Simulation summary

garnet Y$_{3}$Al$_{5}$O$_{12}$ (Ia-3d), diffusion of O-site N via O vacancies, charge state +1 by DFT (r2SCAN) → migration barrier (in all three dimensions) 1.43 eV, top of the highest hop in which the guest moves 0.93 eV